Calculated properties

Q: What does PBEsol on HSE06 bands with spin–orbit coupling give for Cd2STe (P-4m2) (remark: doubtful)?
A: The hole mobility within the (001) plane at 300 K is 126.6 cm²/(V s), the μh along c at 300 K is 51.85 cm²/(V s), the μh along the stress axis at 300 K is 126.6 cm²/(V s) and the μp (⊥ stress, avg., 300 K) is 89.22 cm²/(V s).